r²SCAN+rVV10 gives ZrTeSeS (P21/m) a CIELAB lightness L* of 70, a colour parameter a* of 1, a b* of 0.00 and a chroma in the CIE L*a*b* colour space of 1.
r²SCAN with HSE06 band edges predicts that a copper-on-germanium antisite defect in wurtzite-stannite copper cadmium germanium sulfide (Pmn21) has a number of unpaired spins in charge state 0 of 1, a number of unpaired spins in charge state -1 of 2 and a number of unpaired spins in charge state -2 of 1.
LDA predicts that ordered PbSbO2I0.5Br0.5 (Pm) (remark: doubtful: it relaxed to a cell whose proportions differ from the given one's by over 8%) has a hole effective mass (harmonic mean over directions) of 1.224 m_0, an ω_max(Γ) of the simulation cell of 549.8 cm⁻¹ and a ΔE_mix vs. P21/m PbSbO2I and P21/m PbSbO2Br of 4.574 meV per atom.
r²SCAN+U gives CrZn2F6 (P21/c) a bulk modulus K of 59 GPa.